First-principles data

CsYHg₄ in P6/mmm | r2SCAN meta-GGA | E_f: -0.37 eV per atom
type-I clathrate Ge₁₉Sb₄I₄ | r2SCAN+rVV10 | E_f: -0.08 eV per atom
Zr₂Re in I4/mmm | r2SCAN meta-GGA | E_f: -0.18 eV per atom
Co4HfZrSi4 in Cmmm | GGA-PBEsol | E_f: -0.87 eV per atom
Ir3Pd in Pm-3m | PET-OMat-S (machine-learned potential) | E_f: 0.17 eV per atom
ScAu₂Al in Fm3̄m | DFT-LDA | E_f: -0.77 eV per atom
CuAlSi₂N₄ in I4̄ | HSEsol | E_f: -1.11 eV per atom
Ca₆GaSiN₂ in P4/mmm | r2SCAN meta-GGA | E_f: -0.76 eV per atom